NiMnSc2O6 in P21/c, gap: G0W0, wavelength: 413, thickness: 200 by G0W0@r2SCAN (remark: by VASP) => calculated G0W0 band gap used for the scissor correction of the spectrum 2.83 eV